DFT results

r²SCAN gives Rb₄CaCd₃F₁₂ [Im-3m, no. 229] a linear pressure coefficient of E_g of 19.3 meV/GPa, a calculated derivative of the band gap with respect to ln V of -1.21 eV and a bulk modulus (K) of 62.8 GPa.
r2SCAN+rVV10 predicts that Ta(110) (Im-3m) on top of Pm(0001) (P6₃/mmc) has a separation work of 3.01 J/m^2, a shortest nearest-neighbor distance across the interface of 3.01 angstrom and a contact potential across the interface of 1.70 eV.
r²SCAN gives Ag₅SiS₄ [Pmmn, no. 59] a Si-site V_zz of -0.71 ×10²¹ V/m² and an asymmetry parameter η of the Si EFG tensor of 0.75.
r²SCAN gives glassy Si₀.₆₉Zr₀.₁₈Al₀.₁₃O₀.₆₃N₀.₈₇ (remark: a learned potential made the glass) a DC dielectric constant of 9.976.